First-principles data

When Ba3CoRu2O9 [No. 164] is calculated with r2SCAN+U, the formation energy is -2.17 eV per atom.